rhombohedral Ra2MgB6O12 in No. 148 / r²SCAN / mean Bader charge (Ra): 1.71 e / mean Bader charge (Mg): 1.78 e / mean Bader charge (B): 2.41 e / mean Bader charge (O): -1.64 e